With r2SCAN+U, we obtain for Mg<sub>14</sub>MnCrO<sub>16</sub> [Pmmm] an EFG tensor eigenvalue V<sub>zz</sub> for Mn of 3.06 ×10²¹ V/m², a quadrupole asymmetry parameter for manganese of 0.26, an abs(C<sub>Q</sub>) for Mn of 24.4 MHz, a highest NQR transition frequency for Mn of 7.23 MHz, an EFG tensor eigenvalue V<sub>zz</sub> for Cr of 8.57 ×10²¹ V/m² and a quadrupole asymmetry parameter for chromium of 0.95. With HSE06 hybrid DFT, we obtain for NaCoHP2O7 [P1] a maximum absolute site-projected moment within Co spheres of 2.65 μ_B. With r2SCAN shifted to the HSE06 gap with spin–orbit coupling, we obtain for BiMoO<sub>4</sub>F [P2<sub>1</sub>/c] a 589 nm refractive index for polarization 31° off the c-axis of 2.19, a n<sub>b</sub>(589 nm) of 2.26 and a 589 nm refractive index along an indicatrix axis inclined at 55° to a of 2.28. With r2SCAN+rVV10, we obtain for C<sub>7</sub>H<sub>10</sub>N<sub>2</sub>O<sub>2</sub> [P-1] an enthalpy of formation of -0.22 eV atom⁻¹.